[PBE] ZrTaC₂ (P4/mmm): unit cell volume (4 atoms) = 48.14 Å³
[r2SCAN] BaCaPd (P2₁/m): unit cell volume = 206.3 Å³, number of atoms in the cell = 6
[r2SCAN] SnSi₂ (P3m1): unit cell volume (Z = 2) = 149.1 Å³, volume per atom = 24.85 Å³
[LDA] AlGaSb₂ (P3m1): unit cell volume = 114.0 Å³, number of formula units Z = 1
[PBEsol] Pb₅Sb (R32): unit cell volume (hexagonal axes, 18 atoms) = 528.1 Å³
[LAK] h-TiAl₂: unit cell volume = 191.4 Å³, number of atoms in the cell = 12, volume per atom = 15.95 Å³
[HSEsol] hP12-tungsten diboride (P6₃/mmc): unit cell volume (Z = 4) = 107.4 Å³
[PBE] Ge3Sn (C2/m): unit cell volume (16 atoms) = 429.6 Å³, volume per atom = 26.85 Å³
[r2SCAN] Rb3K2I5 (Immm): unit cell volume (20 atoms) = 933.9 Å³
[PET-OMAD-S (machine-learned potential)] In₂AlN₃ (P3m1): unit cell volume (Z = 2) = 165.4 Å³, volume per atom = 13.78 Å³
[PET-OMAD-S (machine-learned potential)] dibarium trisilicate (P2₁): unit cell volume = 811.9 Å³, number of formula units Z = 4
[rVV10] Ta₄MoSe₁₀ (Cm): unit cell volume = 675.9 Å³, number of formula units Z = 2